First-principles data

At the DFT-r2SCAN level, Sc₅Pt₄Cu (space group P4/mmm, tetragonal) shows an absorption cross section per unit volume of a small sphere in water from 400 to 700 nm of 32 μm²/μm³ and an absorption cross section per unit volume of a small sphere in water from 700 to 1350 nm of 5.0 μm²/μm³.
At the DFT-r2SCAN level, the (110) surface plane of Ta₅Zn (space group Cmmm, orthorhombic) (remark: on the first side of (110), with the saddle 0.85 eV below the gas) shows an energy barrier for dissociating gaseous H₂O on the surface (r²SCAN) of 0.00 eV.